Computed values

r2SCAN+rVV10 with HSE06 band edges gives the point defect V$_\text{H}$ in Li$_{2}$HPO$_{3}$·H$_{2}$O in P2$_{1}$/c (4e site (0.08, 0.74, 0.25)) an E$_{ZPL}$ (electron capture, initial charge 0) of 5.67 eV, a relaxation energy for electron capture in charge state 0 of 2.16 eV, a luminescence band maximum for radiative capture of an electron by the defect with charge 0 of 3.50 eV and an emission linewidth at 300 K for electron capture by the 0 charge state of 1.02 eV.

r2SCAN+rVV10 predicts that I-42d CdSnP2(101) on I-42d CdSiAs2(101) has a work of separation of 1.64 J/m² and a distance between the closest film and substrate atoms of 2.25 Å.

r2SCAN gives Au3In2Ga2 in C2/m an optical absorption per unit volume of a small spherical particle in water between 400 and 700 nm of 9.9 μm²/μm³ and an optical absorption per unit volume of a small spherical particle in water between 700 and 1350 nm of 3.3 μm²/μm³.

r2SCAN gives Pd$_{7}$CuSb$_{2}$ in I4/mmm an ε$_{2}$^inter(0.5 eV) of 60, an ε$_{2}$^inter(0.75 eV) of 39, an ε$_{2}$^inter(1 eV) of 32, an ε$_{2}$^inter(1.25 eV) of 24, an ε$_{2}$^inter(1.5 eV) of 17 and an ε$_{2}$^inter(2 eV) of 17.

r2SCAN predicts that Ti$_{4}$PdZn$_{5}$ in P4/mmm has a d ln μ/d ln V of the magnetic moment μ of 3.36 and a bulk modulus of 124 GPa.

r2SCAN+rVV10 gives SrEuAu2Sb2 in P-3m1 a net spin moment of 1.17 μ_B/atom.

r2SCAN predicts that Cu$_{4}$AuAl in C2/m has an ε$_{2}$^inter(3 eV) of 9.4 and an ε$_{2}$^inter(5 eV) of 5.2.

r2SCAN predicts that Cs$_{8}$Ga$_{11}$Cl in R$\bar{3}$c has a hole effective mass m$_{h}$* in the (001) plane of 3.9 m_e and a hole effective mass along the c axis of 2.6 m_e.

r2SCAN predicts that H$_\text{i}$–H$_\text{i}$ in sinoite (Si$_{2}$N$_{2}$O) (remark: the host may rearrange around H_i–H_i(-2)) has a (2-/0) charge transition level above the VBM of 4.84 eV.

r2SCAN+rVV10 with HSE06 band edges gives P-3m1 La2O3(0001) on R-3c InF3(0001) a valence-band offset (La$_{2}$O$_{3}$ minus InF$_{3}$) of 3.82 eV and a conduction-band offset (La$_{2}$O$_{3}$ minus InF$_{3}$) of 2.65 eV.

r2SCAN predicts that Sc$_{4}$RhIn$_{3}$ in P4/mmm has an occupation n_3d per Sc atom of 1.8, a centre of gravity of the occupied Sc 3d states with respect to the Fermi energy of -1.89 eV, an occupation n_4d per Rh atom of 8.4, a centre of gravity of the occupied Rh 4d states with respect to the Fermi energy of -3.16 eV, an occupation n_5s per In atom of 1.2 and a centre of gravity of the occupied In 5s states with respect to the Fermi energy of -5.91 eV.

r2SCAN gives TaNiRhZn in I$\bar{4}$m2 a formation energy per atom of -0.43 eV/atom.

RPA+ on HSE06's orbitals gives interstitial Cl (Cl$_\text{i}$) diffusion in zinc blende InP (singly positive) (remark: not checked against measurements) an energy barrier for migration in three dimensions of 1.22 eV.

r2SCAN with HSE06 band edges predicts that the point defect N$_\text{O}$ in In$_{2}$TiO$_{5}$ in Pnma (4c position, (x, y, z) = (0.44, 0.25, 0.68), growth chemical potentials minimizing the defect's E$_{form}$) has a formation energy (E$_{F}$ = E$_{g}$/2) of 2.74 eV.

r2SCAN+rVV10 predicts that C$_{6}$H$_{2}$BrClI$_{2}$ in P2$_{1}$ has a formation energy per atom of 0.14 eV/atom.

r2SCAN gives Tb$_{3}$Si$_{2}$S$_{8}$I in C2/c an electron effective mass of 1.40 m_e.

r2SCAN gives Zr$_{6}$Rh$_{5}$Zn in Immm an optical absorption per unit volume of a small spherical particle in water between 400 and 700 nm of 18 μm²/μm³ and an optical absorption per unit volume of a small spherical particle in water between 700 and 1350 nm of 4.9 μm²/μm³.

r2SCAN gives VSi3 in Cmcm a net spin moment of 0.00 μ_B/atom.

r2SCAN+D3(BJ) gives BaSr3Mg2As2P2 in Cm a direction-averaged hole mass m$_{h}$ (harmonic mean) of 0.522 m_e.

HSE06 gives the neutral point defect V$_\text{O}$ in a sheet of CaPb$_{2}$O$_{2}$Cl$_{2}$ (35 atoms/cell) an out-of-plane distance between the outermost atoms of 3.777 Å, an average outward movement of the atoms coordinating the defect site of -0.058 Å and a greatest distance moved by any host atom of 0.218 Å.

r2SCAN gives Zr$_{2}$CoAg in P4/mmm a real part of the dielectric function at 633 nm of -1.8 and an imaginary relative permittivity (2nk) at 633 nm of 15.

LDA gives IBr in P21/c (at 1 GPa) an atomic volume of 31.0 Å³/atom.

r2SCAN predicts that HfPdAu in Cmmm has an ε$_{2}$^inter(0.5 eV) of 29, an ε$_{2}$^inter(0.75 eV) of 17, an ε$_{2}$^inter(1 eV) of 13, an ε$_{2}$^inter(1.25 eV) of 15, an ε$_{2}$^inter(1.5 eV) of 9.4 and an ε$_{2}$^inter(2 eV) of 8.9.

r2SCAN+U predicts that NiSeO3 in Pnma has a C$_{11}$ of 193 GPa, a C$_{12}$ of 62.2 GPa, a C$_{13}$ of 75.0 GPa, a C$_{22}$ of 175 GPa, a C$_{23}$ of 90.9 GPa and a C$_{33}$ of 216 GPa.